First-principles data

orthorhombic KNbO3 was studied in SevenNet-0 (machine-learned potential), where its unit-cell volume (10 atoms) equals 136.9 Å³.
Within GGA-PBEsol, InAl4BAs6 [#8] is found to have a unit-cell volume of 530.7 Å³, a number of formula units Z of 2 and a volume per atom of 22.11 Å³.
Within HSE, CrRe3Fe2Al2 [#69] is found to have a unit-cell volume of 411.5 Å³ and a number of formula units Z of 4.
In3GaN4 [#12] was studied in GGA-PBEsol, where its unit-cell volume equals 376.5 Å³ and its number of atoms in the cell equals 32.
WNb3O8 [#47] was studied in PET-OMat-S (machine-learned potential), where its unit-cell volume equals 147.7 Å³ and its number of formula units Z equals 1.
Within r²SCAN, Pb4Cd2Se3S3 [#5] is found to have a unit-cell volume (24 atoms) of 622.0 Å³.
Within rVV10, HfSnPtSe6 [#146] is found to have a unit-cell volume (hexagonal axes, 27 atoms) of 688.4 Å³.
NdBiO3 [#161] was studied in r²SCAN, where its unit-cell volume (hexagonal axes) equals 505.8 Å³ and its number of formula units Z equals 6.